Calculated properties

CaZn₂Ga₄ (I4/mmm) by HSE06 => lowest zone-centre optic mode frequency (negative when imaginary) -32.60 cm⁻¹
MnSnF₆ (R-3) by HSE06 => calculated min. direct gap 4.07 eV, calculated band gap including spin-orbit coupling 4.07 eV
AuIn2 on AlN(10-10) by r²SCAN with HSE06 band edges (remark: this method failed its lab check) => n-type barrier height 2.72 eV, p-type barrier height 2.88 eV
h-BN (P63/mmc), Al on B's site next to a vacancy of N by PBE0 => pairing energy for (Al_B-Vac_N) (q = +1) formed from Al_B (q = 0) + Vac_N (q = +1) (positive means attraction) 2.50 eV, pairing energy for (Al_B-Vac_N) (q = 0) formed from Al_B (q = 0) + Vac_N (q = 0) (positive means attraction) 3.11 eV
La₆RuGa₂ (P-62m) by r2SCAN => C11 65.9 GPa, C12 44.4 GPa, C13 38.2 GPa, C33 71.5 GPa, C44 15.3 GPa
Ti₅Cu₃ (Im-3m) by PET-OMAD-S (machine-learned potential) => lowest zone-centre optic mode frequency (negative when imaginary) -61.69 cm⁻¹
ordered BeTe₀.₇₅Se₀.₂₅ (P-4m2), hole-type charge carriers by HSE06 + SOC => max. power factor/τ (T = 300 K) 5.1 ×10¹⁰ W/(m K² s), max. power factor/τ (T = 600 K) 16 ×10¹⁰ W/(m K² s), max. power factor/τ (T = 900 K) 27 ×10¹⁰ W/(m K² s)
ZrPd₅As (P4/mmm), neutral As vacancy defect, calculated in a cell of 28 atoms by r²SCAN+D3(BJ) => density of states within about 0.4 eV of the Fermi energy 0.242 states/eV per atom
Mn4NiAl5 (P4/mmm) by r2SCAN => mean net atomic charge of Mn from Bader analysis -0.52 e, mean net atomic charge of Ni from Bader analysis -2.01 e, mean net atomic charge of Al from Bader analysis 0.82 e
PbGd₂F₈ (C2/m) by r2SCAN => energy above hull (E_hull) 27 meV atom⁻¹, E_coh 5.51 eV per atom, D_calc 7.30 g/cm³, spin-orbit-corrected formation energy per atom -3.841 eV per atom
Zr₄IrN₂ (Cmcm) by r2SCAN => real part of the relative permittivity at 633 nm -2.1, dielectric loss factor ε″ at 633 nm wavelength 16
Hf₃NiP (Cmcm) by PET-OMAD-S (machine-learned potential) => modulus of rigidity (Hill average) 55.68 GPa, Hill Young's modulus E_H 147.1 GPa, Poisson's ratio (Hill) 0.321, polycrystalline longitudinal sound velocity 4.292 km/s, polycrystalline shear wave velocity 2.206 km/s, Debye temperature (elastic) 279.9 K
lanthanum fluoride (LaF₃) (P6₃/mmc), (0001)-oriented surface, outermost layer F, subsurface LaF by r2SCAN => surface energy per unit area 0.62 J/m^2
CaIr₂Ga₉ (P6/mmm) by r2SCAN => worst-axis resistivity scaling figure of merit ρ_0 × λ 38.8 ×10⁻¹⁶ Ω m²
Mg4CdS5 (P3m1), holes by HSE06 + SOC => Seebeck coefficient at 900 K and a carrier concentration of 1e+18 cm⁻³ 629 uV/K, Seebeck coefficient at 900 K and a carrier concentration of 1e+19 cm⁻³ 431 uV/K, Seebeck coefficient at 900 K and a carrier concentration of 1e+20 cm⁻³ 238 uV/K, Seebeck coefficient at 900 K and a carrier concentration of 1e+21 cm⁻³ 79 uV/K
TiNiIr2 (P4/mmm) by r2SCAN => 450 nm reflectance 68 %, 550 nm reflectance 64 %, 633 nm reflectance 61 %, 650 nm reflectance 62 %
YCo2B2 (I4/mmm) by r2SCAN => F_vib(50 K) 65 meV atom⁻¹, F_vib(100 K) 64 meV atom⁻¹, F_vib(200 K) 56 meV atom⁻¹, F_vib(298 K) 40 meV atom⁻¹, F_vib(600 K) -45 meV atom⁻¹, F_vib(1000 K) -213 meV atom⁻¹
CuTiGe (I4/mmm), Bi substituting for Ge, 1 in 18 by HSE06 => energy of substitution 1.75 eV
Ba2PaO3N (Immm) by HSE06 => calculated energy band gap 2.94 eV
lithium scandate (LiScO₂) (I4₁/amd) by r2SCAN => u_rms of Li along c at 298 K 0.217 Å, rms displacement of Li perpendicular to c at 298 K 0.102 Å, u_rms of Sc along c at 298 K 0.065 Å, rms displacement of Sc perpendicular to c at 298 K 0.062 Å, u_rms of O along c at 298 K 0.084 Å, rms displacement of O perpendicular to c at 298 K 0.072 Å
Cr₃NiAs₄ (P2/m) by r2SCAN => net magnetic moment μ 0.55 μ_B/atom
CdP2 (Pna21), holes by r²SCAN + SOC => maximum PF/τ at 300 K with a Seebeck coefficient of at least 100 μV/K in magnitude 15 ×10¹⁰ W/(m K² s)
NbFe4Ni (F-43m) by r2SCAN => magnetic moment on the niobium atom -0.82 μB, magnetic moment on the iron atom 2.47 μB, magnetic moment on the nickel atom 0.70 μB
hexagonal La2O3 (P-3m1), Ti on La's site by r²SCAN with HSE06 band edges => transition level ε(0/1+) measured from the VBM 4.24 eV, transition level ε(0/1+) measured down from the CBM 1.05 eV, transition level ε(1-/0) measured from the VBM 4.58 eV, transition level ε(1-/0) measured down from the CBM 0.71 eV, transition level ε(2-/1-) measured from the VBM 4.81 eV, transition level ε(2-/1-) measured down from the CBM 0.48 eV